Simulation summary

Fe8Al2Si [C2/m, No. 12] (spin-paired calculation) was studied in DFT-r2SCAN (remark: doubtful: it includes the strain energy of another functional's geometry), where its energy difference E − E(FM start) equals 594.0 meV per Fe atom. Within rMS-RPBEl, FePt2 [I41/amd, No. 141] (AFM, alternating (110) planes) (remark: doubtful: it includes the strain energy of another functional's geometry) is found to have an energy difference E − E(FM start) of 140.3 meV per Fe atom.